Q: What does PBEsol+U give for K₂CoTe₂ (Ibam, orthorhombic) (remark: without LO-TO splitting)?
A: The highest optical phonon frequency at Γ is 210 cm-1.

Q: What does r²SCAN+rVV10 give for NbOI2Cl (C2) (remark: without LO-TO splitting)?
A: The highest optical phonon frequency at Γ is 540 cm-1.